Simulation summary

r²SCAN predicts that the (101̄0) facet of 8H-SiC has a surface energy σ of 3.79 J/m2. In the lab, SiC (hexagonal, P63mc) shows a mean surface energy of 3 J/m². r²SCAN predicts that the (112̄4) facet of Sr₂PdGa₃ in P6̄m2 has a surface energy σ of 0.85 J/m2. r²SCAN predicts that the (112̄4) facet of LaPt₂Al in P6₃/mmc has a surface energy σ of 1.28 J/m2. r2SCAN+D4 predicts that the (110) facet of Fr₂Te₃ in Cmc2₁ (6.9 Å film) has a surface energy σ of 0.19 J/m2.